Calculated properties

WHfSiGe3 [C2, No. 5]
functional: PBEsol
ΔHf: -0.27 eV per atom

ErAu contact to AlN(0001)
functional: r2SCAN with HSE06 band edges
remark: this method failed its lab check; 4f levels left out
n-type Schottky barrier: 2.60 eV
p-type Schottky barrier: 3.01 eV

YGaCu2O2Se2 [P4mm]
functional: WC
density of states N(E) averaged over approximately EF ± 0.2 eV: 0.284 states/eV per atom

Sr2InTaO6 (strontium indium tantalum oxide) [I4/m, No. 87], V_In defect
functional: HSE06
remark: The perfect crystal gains by a distortion that a defect or a carrier set off in another calculation, so it is probably unstable at 0 K, and these numbers are for the undistorted form
Ec − ε(+1/+3): 4.62 eV
ε(-3/+1) − Ev: 1.56 eV
Ec − ε(-3/+1): 4.33 eV

BaSn2Bi intermetallic [Cmcm, No. 63]
functional: r2SCAN+rVV10
elastic modulus c11: 80.7 GPa
elastic modulus c12: 14.9 GPa
elastic modulus c13: 29.3 GPa
elastic modulus c22: 49.1 GPa
elastic modulus c23: 22.4 GPa
elastic modulus c33: 55.2 GPa

MgCd2BeS4 (magnesium cadmium beryllium sulfide) [Pm, No. 6]
functional: PBEsol
lowest zone-center optical phonon frequency (negative if imaginary): 38.30 cm^-1
⟨ε∞⟩: 5.463
long-wavelength index of refraction (isotropic average): 2.337

YCu12 [I4/mmm]
functional: r2SCAN
closest Cu–Cu contact distance: 2.39 angstrom
first-neighbor distance r(Y–Cu): 2.98 angstrom

Ba2CaCuGa2F14 [C2/c, No. 15]
functional: r2SCAN
magnetic moment: 0.05 μ_B/atom

W2IrRh intermetallic, thin film exposing the (110) face, ~8 Å thick, outermost Rh replaced by Cu
functional: HSE06
theoretical Eg: 0.00 eV

KGaGeSeS3 [P1, No. 1]
functional: PBEsol
orientationally averaged effective hole mass (harmonic average): 1.051 m_0
modulus of rigidity (Hill average): 9.11 GPa
E_Hill: 23.89 GPa
isotropic Poisson ratio (VRH): 0.311
polycrystalline longitudinal elastic wave velocity vl: 3.269 km s⁻¹

Ba3Ge2N2 [P21/m, No. 11]
functional: HSE06 + SOC
intrinsic Seebeck coefficient at 300 K: -4 uV/K
intrinsic Seebeck coefficient at 600 K: -10 uV/K
intrinsic Seebeck coefficient at 900 K: -15 uV/K

Zr3RhGa3Ge2 [P-62m]
functional: r2SCAN
magnetic moment: 0.05 μ_B/atom

M'-type yttrium tantalate, V_Ta defect
functional: HSE06
ε(-1/0) − Ev: 2.16 eV
Ec − ε(-1/0): 3.51 eV
ε(-5/-1) − Ev: 2.79 eV
Ec − ε(-5/-1): 2.88 eV

potassium dodecahydrododecaborate [Fm-3, No. 202]
functional: r2SCAN
electron Fröhlich parameter αe: 3.29
electron polaron binding energy Ep: 69 meV
effective mass of the electron polaron: 1.1 m_0
effective longitudinal optical phonon frequency: 20 meV

CoAl(110) on TiSi2(001) (C54 structure)
functional: r2SCAN+rVV10
ideal work of separation: 3.77 J/m2
effective work of adhesion min(W_sep, 2γ_metal): 3.77 J/m2
equilibrium wetting angle θeq: 66 °
interface spacing: 1.94 angstrom

Ba5Re3O15Cl [P63cm, No. 185]
functional: r2SCAN
bulk elastic modulus: 58 GPa

Fr2TeCl4 [I4/mmm, No. 139]
functional: HSE06
theoretical Eg: 3.25 eV

Cu2ZnHfS4 (copper zinc hafnium sulfide) [I-4, No. 82]
functional: r2SCAN-L
remark: doubtful: it includes the strain energy of another functional's geometry
ΔHf: -0.92 eV per atom

Al4N2AsSb [P-4m2]
functional: r2SCAN
optical constant k at λ = 589 nm: 0.908
real part of the complex refractive index at 193 nm: 2.101
optical constant k at λ = 193 nm: 2.181

Sc2Al3 intermetallic [Fdd2, No. 43], (001) surface plane
functional: r2SCAN
γ_surf: 1.56 J/m2

C8H8CuN2O6 [P21/c, No. 14]
functional: r2SCAN+rVV10
effective mass of holes in the a direction: 25 m_0

MoxW1−xSe2 (x = 0.857) [R3m, No. 160], random solid solution
functional: r2SCAN+rVV10
mixing energy: -0.6 meV/atom
ΔH_mix/[x(1 − x)]: -0.016 eV per shared site
ρ: 7.14 g cm⁻³
(V − V_Vegard)/V_Vegard: 0.0 %

Mg2Au2Al3 intermetallic [C2/m, No. 12]
functional: r2SCAN
ΔHf: -0.40 eV per atom

CsGdS2 (cesium gadolinium sulfide) [R-3m, No. 166], at a temperature of 300 K
functional: r2SCAN+rVV10
cubic anharmonic force as a percentage of the harmonic force at classical thermal displacements: 20
Γ_4ph as a percentage of Γ_total for heat-carrying phonons: 13
percentage contribution of tunneling to thermal conductivity: 1